Computed values

r²SCAN predicts that Ti2Mn2Rh2GeSi in P-4m2 has a shear modulus of elasticity of 125 GPa, an elastic modulus (E) of 317 GPa, a Poisson's ratio σ of 0.27, a ρ of 8.29 g cm⁻³, a bulk modulus of 231 GPa and a universal anisotropy index A^U of 0.00.
HSE06 predicts that Ti(Hf) in a-Al2HfO5 (remark: this method missed its lab check; a learned potential made the glass) has a spread (1σ) across sites of the vertical defect level above Ev for charge 0 to -1 of 0.52 eV, a spread (1σ) across sites of the vertical defect level above Ev for charge -1 to 0 of 0.37 eV and a spread (1σ) across sites of the vertical defect level above Ev for charge -2 to -1 of 0.27 eV.
r²SCAN gives Tl2Cu(SO4)2·6H2O in P21/c an incompressibility of 28 GPa.
r²SCAN predicts that calcium hafnium germanide (Ca3Hf2Ge) in Pc has a ρ of 4.92 g cm⁻³, a formation energy with respect to competing phases of 71 meV/atom, a crystal binding energy relative to isolated atoms of 4.10 eV per atom and a N(EF) of 0.45 per eV per atom.
HSE06 predicts that FrBa2Co2F9 in R3m has a magnitude of the largest Co magnetic moment within atomic spheres of 2.63 μB.
r²SCAN predicts that calcium cobalt nickel arsenide (Ca2CoNi2As3) in Immm has an As 4p electron count per atom (filled states) of 4.1 and an occupied As 4p band center relative to the Fermi level of -3.91 eV.
r²SCAN predicts that the Ca-Pd-Bi compound CaPd2Bi in Pmmn has a CIELAB lightness of 76, a CIELAB a* (+ red, − green) of 0.00, a b* value of 5 and a C* (CIELAB color) of 5.
r²SCAN predicts that yttrium indium sulfide (YInS3) in R-3 has a me* (∥ ab) of 0.60 m_0 and a c-axis electron effective mass of 10 m_0.
r2SCAN+rVV10 with HSE06 band edges gives v(C) in CdC4N2H4Cl2 in C2/m a (2+/+) CTL above the VBM of 0.22 eV, a (2+/+) CTL below the CBM of 3.63 eV, a (+/0) CTL above the VBM of 1.59 eV, a donor ionization energy (+/0) of 2.26 eV, an acceptor ionization energy (0/−) of 3.30 eV and a (0/−) CTL below the CBM of 0.55 eV.
r2SCAN+U gives MnNbO3 in P-1 a magnetization M of 0.00 μB/atom.
r2SCAN+rVV10 with HSE06 band edges predicts that v(Te) in ordered CdTe0.75Se0.25 in P-43m (under the most favorable growth conditions for the defect) (remark: further charges may be stable) has a formation energy at the VBM for charge state +2 of 0.15 eV, a formation energy at the VBM for charge state +1 of 1.42 eV and a formation energy at the VBM for charge state 0 of 1.81 eV.
HSE06 predicts that lithium strontium arsenide (LiSrAs) in Pnma has a computed bandgap energy of 1.73 eV.